| Crystal | Symmetry | System | Theory | First-shell Cs bond distance (max.) [Å] | ε_zz (z normal to the (001) plane) [%] |
|---|---|---|---|---|---|
| Cs3H2F | Immm | -0.75% isotropic strain within the (001) plane | r2SCAN | 3.189 | 0.558 |